According to PBEsol, a (11-20) slab of intermetallic Co2AgCu in R-3m (film thickness 7.7 Å) has an electron work function of 4.35 eV.

At the r2SCAN level, intermetallic Zr5Ni2Ir in I4/mcm shows a bare intraband plasma frequency ħω_p of 2.11 eV, a smallest principal value of unscreened ħω_p of 1.83 eV, a first (lowest) plasmon energy of 16.69 eV, a −ε′/ε″ (633 nm) of 0.10, a solar absorptance at zero transmittance of 39 % and a luminous transmittance of a 10 nm thick film of 22 %.

According to MACE-MPA-0 (machine-learned potential), CoSb2 (cobalt diantimonide) in I4/mcm has an atomic volume of 19.6 Å^3/atom.

According to r²SCAN+rVV10, TlGeCl2F in P2_1/m has a Vzz(Cl) of 11.5 ×10²¹ V/m², a η of the EFG at Cl of 0.12, a magnitude of e²qQ/h at the Cl site of 22.7 MHz, a frequency of the uppermost Cl NQR line of 11.4 MHz, a Vzz(F) of 11.3 ×10²¹ V/m² and a η of the EFG at F of 0.01.

According to r²SCAN+SOC, electrons in Hg4Se3S in Pmn21 (remark: The undoped crystal's own electrons and holes change the coefficient by 10 μV/K or more up to 10¹⁸ per cm³ at 300 K, up to 10¹⁹ at 600 K and up to 10¹⁹ at 900 K, and the second set's often at heavier doping and lower temperature too. Those values hang on the gap, and on giving electrons and holes the same relaxation time. r2SCAN usually makes a gap too narrow. HSE06 gives these bands a gap of 0.01 eV) has a thermoelectric power at 900 K and a carrier density of 1e+18 cm⁻³ of -65 μV/K, a thermoelectric power at 900 K and a carrier density of 1e+19 cm⁻³ of -77 μV/K and a thermoelectric power at 900 K and a carrier density of 1e+20 cm⁻³ of -61 μV/K.

According to HSE06+D3(BJ), YHgNS in R-3m has a formation enthalpy of -0.65 eV/atom.

According to HSE06+D3, Be4PoTe3 in P-43m has a calculated energy band gap of 2.05 eV.

At the PBE0 level, N on O's site next to N on O's site in InGaZnO4 in P2/m (an ordered alloy) (remark: N_O–N_O(+3) may not be converged) shows a charge-state transition level (3+/2+) referenced to the VBM of 2.25 eV.

According to r2SCAN, intermetallic ScAu2Al2 in P4/nmm has an electron occupation of the 3d subshell per scandium atom of 1.8, a mean energy of the filled scandium 3d states measured from the Fermi level of -1.59 eV, an electron occupation of the 5d subshell per gold atom of 9.6, a mean energy of the filled gold 5d states measured from the Fermi level of -5.75 eV, an electron occupation of the 3p subshell per aluminum atom of 2.5 and a mean energy of the filled aluminum 3p states measured from the Fermi level of -3.56 eV.

At the r2SCAN level, Y2TeO6 in P2_12_12_1 shows a vibrational contribution to the free energy at 50 K of 69 meV per atom, a vibrational contribution to the free energy at 100 K of 67 meV per atom, a vibrational contribution to the free energy at 200 K of 59 meV per atom, a vibrational contribution to the free energy at 298 K of 43 meV per atom, a vibrational contribution to the free energy at 600 K of -40 meV per atom and a vibrational contribution to the free energy at 1000 K of -206 meV per atom.

According to r²SCAN+rVV10, C2H6OS in P21/c has a mean Bader charge on carbon atoms of -0.23 e, a mean Bader charge on hydrogen atoms of 0.09 e, a mean Bader charge on oxygen atoms of -1.35 e and a mean Bader charge on sulfur atoms of 1.28 e.

At the r²SCAN+SOC level, BaPd(NO2)4·H2O in P21/c shows a spin-splitting energy ΔE (VB) of 0.00 meV, a spin-splitting parameter α of the valence band of 0.00 eV Å, a spin splitting ΔCB of 0.00 meV and a conduction band spin splitting parameter αc of 0.00 eV Å.

At the r²SCAN+rVV10 level, the niobium platinum sulfide NbPt3S8 in P-3m1 shows a D(E) averaged from about 0.4 eV below to about 0.4 eV above EF of 0.312 states/eV per atom.

At the r2SCAN level, intermetallic WIr2Al8 in Immm shows a (ρλ)_max (worst transport axis) of 147 ×10⁻¹⁶ Ω m².

At the r2SCAN level, intermetallic MgCoZn11 in C2/m shows an electron occupation of the 3d subshell per cobalt atom of 8.3, a mean energy of the filled cobalt 3d states measured from the Fermi level of -1.57 eV, an electron occupation of the 3d subshell per zinc atom of 10 and a mean energy of the filled zinc 3d states measured from the Fermi level of -7.91 eV.

At the r2SCAN level, the yttrium cobalt boride YCo4B4 in P4_2/nmc shows a plasma energy ħω_p of 2.17 eV, a Fermi velocity vF (rms) of 2.13 ×10⁵ m/s, a ρλ of 25.0 ×10⁻¹⁶ Ω m², a minimum plasma frequency of 1.38 eV, a largest principal plasma frequency of 2.47 eV and a product of resistivity and electron mean free path along the most favourable axis of 20.1 ×10⁻¹⁶ Ω m².

According to HSE06, the F–Ge complex (F(i)–Ge(In)) in c-indium oxide (remark: Ge_In–F_i can rearrange into a lower defect) has a charge-state transition level (1+/0) referenced to the VBM of 0.69 eV and a charge-state transition level (1+/0) under the CBM of 1.91 eV.

At the HSE06 level, the (10-1) surface of SrVHTeO6 in P21/c (ending in O over O (out of VO), Sr (out of SrO), O (out of SrO), Te, V (out of VO), HO and O, from the bulk band edges) shows a valence band maximum below the vacuum level of 7.00 eV.

At the r2SCAN level, intermetallic La2IrSn8 in P4/mmm shows an Ir–Sn nearest-neighbor distance of 2.81 Å, a nearest-neighbour spacing d(Sn–Sn) of 2.99 Å and a La–Sn nearest-neighbor distance of 3.34 Å.

According to r²SCAN+U, the strontium titanium oxide SrTi4O8 in P-1 has a formation enthalpy of -3.23 eV/atom.

At the PBEsol level, MgLa2SiO6 in R-3 (-2.4% isotropic strain within the (0001) plane) shows an atomic volume of 10.6 Å^3/atom.

According to r²SCAN+U, MnTa2(P2O7)3 in P2_1/c has a magnetization M of 0.17 μ_B/atom.

According to r2SCAN, intermetallic Pt8CuGa2 in C2/m has an average imaginary part of the interband relative permittivity (800–2500 nm) of 58.

At the HSE06+SOC level, valence-band holes in scandium indium sulfide ScInS2 in R-3m shows a thermoelectric power at 900 K and a carrier density of 1e+18 cm⁻³ of 409 μV/K, a thermoelectric power at 900 K and a carrier density of 1e+19 cm⁻³ of 318 μV/K and a thermoelectric power at 900 K and a carrier density of 1e+20 cm⁻³ of 142 μV/K.